Computed values

trigonal Ca6N3IF2 [No. 164] by DFT (r2SCAN) -> mean Bader basin volume (Ca) 13.2 Å³, mean Bader basin volume (N) 20.8 Å³, mean Bader basin volume (I) 37.2 Å³, mean Bader basin volume (F) 16.7 Å³
tetragonal ordered BaRh2Sb1.5As0.5 [No. 115] by DFT (r2SCAN) -> mean Bader basin volume (Ba) 24.4 Å³, mean Bader basin volume (Rh) 21.2 Å³, mean Bader basin volume (Sb) 23.6 Å³, mean Bader basin volume (As) 20.4 Å³
orthorhombic CuIn3 [No. 62] by DFT (r2SCAN) -> mean Bader basin volume (Cu) 16.5 Å³, mean Bader basin volume (In) 23.4 Å³
hexagonal Ti6FeSi2 [No. 189] by DFT (r2SCAN) -> mean Bader basin volume (Ti) 11.8 Å³, mean Bader basin volume (Fe) 20.3 Å³, mean Bader basin volume (Si) 22.8 Å³